Crystal; Symmetry; System; Method; Remark; Result; measured
NbIrGe; Pnma; -; r²SCAN; -; "magnitude of C_Q(Ge) 6.93 MHz; highest zero-field quadrupole resonance frequency of the Ge nuclei 1.08 MHz"; -
monoclinic ordered Ca3BiAs0.5P0.5; P21/c; T/K = 300; r2SCAN+rVV10; -; "phonon thermal conductivity along the a axis 0.83 W/m-K; lattice contribution to the b-axis thermal conductivity 0.89 W/m-K; LTC along the c-axis 0.92 W/m-K"; -
cubic Fr2NaPuI6; Fm-3m; -; r2SCAN+U; -; "average net Bader charge per Fr atom 0.87 e; average net Bader charge per Na atom 0.87 e; average net Bader charge per Pu atom 1.79 e; average net Bader charge per I atom -0.73 e"; -
monoclinic Hg3TeS2; C2; -; r²SCAN; without LO-TO splitting; highest Γ-point phonon frequency 338 cm^-1; -
ZrTeS; P63mc; -; r2SCAN+rVV10; -; DOS at the Fermi level 0.042 per eV per atom; -
MgTi2O2(PO4)2; P21/c; interstitial O, in the growth that favours it most; r2SCAN with HSE06 band edges; -; defect formation energy with E_F halfway between the VBM and CBM 2.64 eV; -
Ca2AuP; R-3m; -; r2SCAN+rVV10; -; "average Bader volume per Ca atom 14.1 Å3; average Bader volume per Au atom 39.2 Å3; average Bader volume per P atom 37.1 Å3"; -
rhombohedral Bi2TeS2; R-3m; -; r2SCAN+rVV10; -; "ab-plane hole mass 0.95 mₑ; m*_h,∥c 2.0 mₑ"; -
tetragonal Ba2Ag4Au3In; P-4m2; -; r²SCAN; -; "optical absorption per unit volume of a small spherical particle in water between 400 and 700 nm 35 μm²/μm³; optical absorption per unit volume of a small spherical particle in water between 700 and 1350 nm 4.7 μm²/μm³"; -
monoclinic Sr5CaBr12; C2/m; -; r2SCAN+rVV10; -; "in-plane conduction-band effective mass 0.35 mₑ; n-type DOS effective mass 0.36 mₑ; 300 K effective density of conduction-band states N_C 5.4e+18 per cm³; energy separation between the two lowest conduction bands 0.80 eV; hole eff. mass 1.3 mₑ; in-plane hole mass 2.1 mₑ"; -
monoclinic ThI2Br2; C2/m; -; r2SCAN+rVV10; -; "ΔE_hull 42 meV per atom; E_coh 4.09 eV/atom; ρ_calc 5.42 g/cm³; formation energy with SOC -1.638 eV/atom"; -
AlSb/InAs on In0.25Ga0.75Sb(001); -; -; HSE06 with spin–orbit coupling; -; "conduction-band offset (InAs minus AlSb) -1.442 eV; valence-band offset (AlSb minus InAs) 0.080 eV; calculated band gap of AlSb 1.455 eV; calculated band gap of InAs 0.094 eV"; the interface of AlSb with InAs: conduction band offset = 1.36 eV (AlSb's edge is the higher, 298 K), valence band offset = 0.13 eV (AlSb's edge is the higher, (001) face)